Simulation summary

a learned potential, Reuss's bound at 300 K, on a structure that the potential relaxed and DFT didn't gives ZrRh4Ir (P4/mmm) a MLIP-predicted bulk modulus (Reuss average) at 300 K of 247.8 GPa.